1. ordered InP$_{0.5}$As$_{0.5}$ [P3m1]: r²SCAN+D3(BJ) unit cell volume 106.6 Å³, number of atoms in the cell 4
2. HfSnSi$_2$O$_8$ [P3]: SevenNet-0 (machine-learned potential) cell volume 243.7 Å³, number of atoms in the cell 12
3. Sb [P6/mmm]: r²SCAN unit cell volume (1 atom) 28.70 Å³, volume per atom 28.70 Å³
4. Sn4AsI5 [C2/m]: HSE06 unit-cell volume (Z = 2) 768.8 Å³, volume per atom 38.44 Å³
5. Y2B3C2 [Cmmm]: optB86b-vdW cell volume V (14 atoms) 168.0 Å³
6. HfTa$_2$ [P-62m]: PET-OMat-S (machine-learned potential) cell volume (Z = 2) 119.1 Å³
7. TiFeCl$_6$ [R3]: LDA cell volume V (hexagonal axes) 493.5 Å³, number of formula units Z 3
8. Sb$_2$S$_2$Te [I4/mmm]: PBE+D3 unit cell volume 260.2 Å³, number of atoms in the cell 10